DFT results

| Crystal | Space group | Method | Result |
|---|---|---|---|
| hcp metallic rhodium | - | SevenNet-0 (machine-learned potential) | unit cell volume 28.53 Å³; number of atoms in the cell 2 |
| Pb2GaTaN4 | P4mm | MACE-MPA-0+D3(BJ) (machine-learned potential) | unit cell volume (8 atoms) 119.9 Å³ |
| Li5CoCl8 (lithium cobalt chloride) | Immm, orthorhombic | PBE+U | unit cell volume 551.3 Å³; number of atoms in the cell 28; volume per atom 19.69 Å³ |
| NaCaVF6 (sodium calcium vanadium fluoride) | P-31c, trigonal | PBE+U | unit cell volume 256.1 Å³; number of atoms in the cell 18; volume per atom 14.23 Å³ |
| GaAl2N2P | P21 | r2SCAN | unit cell volume 159.9 Å³; number of atoms in the cell 12 |
| GdB6 (gadolinium hexaboride) | Pm-3m, cubic | PET-OMat-S (machine-learned potential) | unit cell volume 69.51 Å³; number of formula units Z 1; volume per atom 9.929 Å³ |
| La2RhGe (lanthanum rhodium germanide) | Amm2, orthorhombic | r2SCAN | unit cell volume 203.4 Å³; number of formula units Z 2 |
| NbVO5 (niobium vanadium oxide) | Pmn21, orthorhombic | MACE-MPA-0+D3(BJ) (machine-learned potential) | unit cell volume 188.8 Å³; number of formula units Z 2 |